C₇H₄BrF₂NO in P2₁2₁2₁, orthorhombic by r2SCAN+rVV10 => EFG Vzz (O) -14.1 ×10²¹ V/m², asymmetry parameter of the electric field gradient at O 0.29, modulus of the oxygen nuclear quadrupole coupling e²Qq/h 8.74 MHz, maximum oxygen nuclear quadrupole resonance (NQR) frequency 2.58 MHz, EFG Vzz (N) -7.24 ×10²¹ V/m², asymmetry parameter of the electric field gradient at N 0.56
CoPuF6 in R-3 by r2SCAN+U shifted to the HSE06 gap => refractive index n (λ → ∞) 1.61, ε_inf 2.60, real part of the complex refractive index at 589 nm 1.67, Δn (long-wavelength limit) 0.055, Δn(589 nm) 0.081, energy at which direct absorption first reaches 1 per micrometre 2.48 eV
Hg3CdSe4 in R3m, on the lattice of Hg3ZnSe4 by r2SCAN => min. optical phonon freq. at Γ (imag. as negative) 11.90 cm^-1
CaLa₅Ga₆ in Cmmm, orthorhombic by r2SCAN => unscreened Drude plasma energy 3.39 eV, lowest unscreened intraband plasma energy over electric-field directions 3.18 eV, energy of the lowest-lying plasmon 11.27 eV, −ε′/ε″ (633 nm) 0.21, solar absorptance at zero transmittance 38 %, visible light transmission (VLT) through a 10 nm film 17 %
PtTe2 in P63mc by r2SCAN+rVV10 => resistivity × MFP, worst axis 45.5 ×10⁻¹⁶ Ω m²
LiUBr4 in C2/m by HSE06 => computed monolayer band gap 2.43 eV
Na₂OsO₄ in P-62m, hexagonal by r2SCAN => computed bandgap energy 0.52 eV
Zr₂TiSnO₈ in P2, monoclinic by r2SCAN => powder d_eff 2.26 pm/V, largest nonlinear optical coefficient d with fundamental and second harmonic polarised in the same direction 3.64 pm/V, Miller coefficient 0.037 pm/V
Ga₃Al in Imm2, orthorhombic by r2SCAN => EFG Vzz (Al) -0.86 ×10²¹ V/m², asymmetry parameter of the electric field gradient at Al 0.33, modulus of the aluminum nuclear quadrupole coupling e²Qq/h 3.05 MHz, maximum aluminum nuclear quadrupole resonance (NQR) frequency 0.897 MHz
C₅H₁₅NO₇P₂ in P-1, triclinic by r2SCAN+rVV10 => E_hull 106 meV/atom, cohesive energy of the solid 4.33 eV per atom, density 1.72 g cm⁻³
RbIn₂As₂ in C2/m, monoclinic by r2SCAN+rVV10 => bulk elastic modulus 33 GPa
Ca₂In₃Ga in P3m1, trigonal by r2SCAN (remark: metallic, and in good metals electrons carry most of the heat) => B/G 1.31, P-wave velocity VP 4.20 km s⁻¹, transverse speed of sound 2.59 km s⁻¹, average sound speed v_avg 2.86 km s⁻¹, ΘD 289 K, minimum phonon thermal conductivity 0.60 W/m-K
(110)-oriented antiperovskite La₃SnN surface by r2SCAN => workfunction 2.26 eV
Ca16Hf15TeO48 in P1 by r2SCAN => bulk elastic modulus 165 GPa
Pd₂SnS₃ in P-3m1, trigonal by r2SCAN => Pd 4d orbital occupancy per atom 8.9, band center ε_4d − EF of occupied Pd states -3.71 eV, Sn 5s orbital occupancy per atom 1.7, band center ε_5s − EF of occupied Sn states -6.68 eV, Sn 5p orbital occupancy per atom 1.9, S 3p orbital occupancy per atom 4.5
Rb₂In₂PbSn in P4mm, tetragonal, +5.4% shear strain between [001] and [110] by MACE-MPA-0 (machine-learned potential) => min. optical phonon freq. at Γ (imag. as negative) 41.38 cm^-1
(LuₓBi₁₋ₓ)₂Ru₂O₇ (x = 0.25) in Fd-3m, cubic, random solid solution by r2SCAN => volume 12.4 Å³ per atom
MgF2 in Pa-3 by r2SCAN => ε_inf 2.05, phonon contribution to the static permittivity 6.79, refr. index 1.43, linear birefringence 0.000, sub-bandgap reflectance 0.031, electronic polarizability 1.85 Å³ per formula unit [lab value: MgF2 (P42/mnm): refractive index = 1.384 (middle of the visible, about 550 nm), size of the birefringence = 0.012 (single crystal, at 589.3 nm); MgF2 (rutile, P42/mnm): electronic permittivity = 1.91]
K3Ti2TaO8 in P-3m1 by HSE06 => computed bandgap energy 4.57 eV
V₃Fe in Fm-3m, cubic by r2SCAN => interband imaginary permittivity ε″ at 3 eV 21, interband imaginary permittivity ε″ at 5 eV 9.5
Se3S2 in Cc by r2SCAN and r2SCAN+rVV10 (remark: signs depend on the cell's orientation) => electro-optical coefficient r11 -5.55 pm/V, electro-optical coefficient r62 -2.91 pm/V, electro-optical coefficient r21 -2.05 pm/V, electro-optical coefficient r31 1.43 pm/V, electro-optical coefficient r13 -1.18 pm/V, electro-optical coefficient r53 1.14 pm/V
Ta₅Nb₄Au in P4/mmm, tetragonal by r2SCAN => Ta 5d orbital occupancy per atom 3.9, band center ε_5d − EF of occupied Ta states -1.78 eV, Nb 4d orbital occupancy per atom 4.3, band center ε_4d − EF of occupied Nb states -1.76 eV, Au 5d orbital occupancy per atom 9.4, band center ε_5d − EF of occupied Au states -5.64 eV
Rb2PdTe3O12 in R-3m by r2SCAN shifted to the HSE06 gap => refractive index n (λ → ∞) 2.03, ε_inf 4.11, real part of the complex refractive index at 589 nm 2.11, Δn (long-wavelength limit) 0.034, Δn(589 nm) 0.049, Abbe's number 15
Rb₂OsBr₅Cl in I4mm, tetragonal by r2SCAN+rVV10 => total magnetic moment per atom 0.00 μB per atom